1. glassy W0.51Hf0.39Ni0.1: r2SCAN meta-GGA (remark: a learned potential made the glass) ρ 15.696 g/cm^3, average coordination number 12.567, mean bond length ⟨d⟩ 2.951 angstrom, energy of formation ΔE_f 0.161 eV/atom
2. orthorhombic As4Mg3Na2Rb2Zn [Fmm2]: HSE06 hybrid DFT E_form -0.67 eV/atom
3. monoclinic AuBr4Ca [P2_1/c]: r²SCAN+rVV10 shortest Au–Br bond length 2.55 angstrom, shortest Ca–Br bond length 2.88 angstrom
4. orthorhombic MoO4W [Cmmm]: r²SCAN+U saturation magnetization 0.66 T
5. orthorhombic NiPt5Sc6 [Cmmm]: r2SCAN meta-GGA volume-normalized absorption cross section of a small nanosphere in water (400–700 nm) 30 μm²/μm³, volume-normalized absorption cross section of a small nanosphere in water (700–1350 nm) 6.3 μm²/μm³
6. triclinic BiBr8CsHg2 [P-1]: r²SCAN+rVV10 energy above hull (E_hull) 49 meV atom⁻¹, crystal binding energy relative to isolated atoms 2.26 eV/atom, mass density 5.39 g/cm^3, heat of formation with spin-orbit effects included -0.833 eV/atom
7. MnNbO4 [C2/m]: r²SCAN + spin-orbit coupling Mn orbital moment for magnetization along [0.22 0 1] -0.026 Bohr magnetons
8. cubic InNi4Sr [F-43m]: r2SCAN meta-GGA ε_2^inter(0.5 eV) 60, ε_2^inter(0.75 eV) 67, ε_2^inter(1 eV) 54, ε_2^inter(1.25 eV) 41, ε_2^inter(1.5 eV) 32, ε_2^inter(2 eV) 13
9. Cd3Te2Se [Cc]: GW (G0W0 from r²SCAN) theoretical minimum direct band gap 1.66 eV, quasiparticle weight at the valence band maximum 0.77, quasi-particle pole strength at the conduction band bottom 0.80, theoretical energy gap including spin-orbit interaction 1.45 eV, theoretical lowest direct energy gap with spin–orbit effects 1.45 eV
10. clinopyroxene CaGe2O6Zn [C2/c]: r2SCAN meta-GGA shear elastic modulus 49.9 GPa, elastic modulus 130 GPa, Poisson's coefficient ν 0.30, mass density 4.82 g/cm^3, bulk modulus under hydrostatic loading 104 GPa, universal anisotropy index (5G_V/G_R + K_V/K_R − 6) 0.42
11. hexagonal AlMgS7Y3 [P6_3]: r2SCAN meta-GGA position of the strongest Raman peak 119 cm-1, strongest Raman peak area as % of total spectral area 19, scattering efficiency per unit path length and solid angle of the strongest Raman peak 200 ×10⁻⁹ per cm per sr, Raman scattering efficiency dS/dΩ summed over all modes 1100 ×10⁻⁹ per cm per sr, Tr(ε_∞)/3 6.06
12. triclinic Ag4Hg3Se9Sn2 [P1], (010) slab: r2SCAN meta-GGA specific surface energy 0.24 J/m2